DFT results

[DFT (PBE)] LaRhSi (space group P4/nmm): density = 6.97 g cm⁻³, energy above the convex hull of competing phases = 24 meV/atom, cohesion energy = 5.78 eV atom⁻¹, density of states at the Fermi level = 0.59 per eV per atom
[DFT (PBE)] SrHg3 (space group P63/mmc): density = 10.12 g cm⁻³, energy above the convex hull of competing phases = -35 meV/atom, cohesion energy = 0.96 eV atom⁻¹, density of states at the Fermi level = 0.58 per eV per atom
[r2SCAN meta-GGA] TaPt₂ (space group No. 63): density = 19.62 g cm⁻³, cohesion energy = 7.26 eV atom⁻¹, density of states at the Fermi level = 0.351 per eV per atom
[r2SCAN meta-GGA] AcAuNb₂O₇ (space group No. 123): density = 6.46 g cm⁻³, energy above the convex hull of competing phases = 60 meV/atom, cohesion energy = 6.33 eV atom⁻¹